Calculated properties

We ran DFT-HSE06 on Mg2SnSe4 (Fd-3m) (biaxially strained by +1.6% in the (001) plane) and found that its calculated smallest direct gap is 0.467 eV, its E(ε) − E(0) is 2.764 meV per atom and its direction-averaged in-plane stress σip (positive for tension) is 1.137 GPa.

When MgBeSi2As4 (I-4) is calculated with DFT-HSE06, the calculated smallest direct gap is 1.804 eV and the directional harmonic mean hole mass ⟨1/mh*⟩⁻¹ is 0.265 m_0.

When NaPbIrH6 (P3m1) is calculated with DFT-HSE06, the calculated smallest direct gap is 3.325 eV.

We ran DD-RSH-CAM on ordered Mg0.5Hg0.5S (R-3m) (biaxially strained by -0.5% in the (0001) plane) and found that its calculated smallest direct gap is 3.388 eV.